Computed values

HISS run on Cu₂MgPtSc₄ (R-3m, rhombohedral) finished: average DOS within approximately ±0.2 eV of the Fermi level = 0.503 states/eV per atom